First-principles data

DFT (r2SCAN) predicts that In₃GaSb₃As (#6) (remark: doubtful: this method may have relaxed the cell to another structure than the given one) has an energy relative to the composition-weighted average of In₃GaAs₄ and In₃GaSb₄ in their Amm2 forms of 7.678 meV atom⁻¹.